Simulation summary

crystal	symmetry	system	functional	remark	result
CaZnSn	P63/mmc	electron carriers	r2SCAN + spin-orbit coupling	The undoped crystal's own electrons and holes change the coefficient by 10 μV/K or more up to 10²¹ per cm³ at 300 K, up to 10²¹ at 600 K and up to 10²¹ at 900 K, and the second set's often at heavier doping and lower temperature too. Those values hang on the overlap, and on giving electrons and holes the same relaxation time. r2SCAN can close a real gap. HSE06 gives these bands no gap	Seebeck coefficient at 300 K (doping 1e+18 per cm³) -32 μV/K; Seebeck coefficient at 300 K (doping 1e+19 per cm³) -32 μV/K; Seebeck coefficient at 300 K (doping 1e+20 per cm³) -36 μV/K; Seebeck coefficient at 300 K (doping 1e+21 per cm³) -43 μV/K
YAs3O9	Cc	electrons	HSE06 + spin-orbit coupling	-	Seebeck coefficient at 300 K (doping 1e+18 per cm³) -429 μV/K; Seebeck coefficient at 300 K (doping 1e+19 per cm³) -236 μV/K; Seebeck coefficient at 300 K (doping 1e+20 per cm³) -81 μV/K
AgO	I41/a	hole carriers	r2SCAN + spin-orbit coupling	The undoped crystal's own electrons and holes change the coefficient by 10 μV/K or more up to 10¹⁹ per cm³ at 300 K, up to 10²⁰ at 600 K and up to 10²¹ at 900 K, and the second set's often at heavier doping and lower temperature too. Those values, of which some even have their sign reversed, hang on the gap, and on giving electrons and holes the same relaxation time. r2SCAN usually makes a gap too narrow. HSE06 gives these bands a gap of 0.89 eV	Seebeck coefficient at 300 K (doping 1e+18 per cm³) -10 μV/K; Seebeck coefficient at 300 K (doping 1e+19 per cm³) 377 μV/K; Seebeck coefficient at 300 K (doping 1e+20 per cm³) 251 μV/K; Seebeck coefficient at 300 K (doping 1e+21 per cm³) 95 μV/K
Rb2Si2O5	C2/c	electron carriers	r2SCAN + spin-orbit coupling	-	Seebeck coefficient at 300 K (doping 1e+18 per cm³) -397 μV/K; Seebeck coefficient at 300 K (doping 1e+19 per cm³) -208 μV/K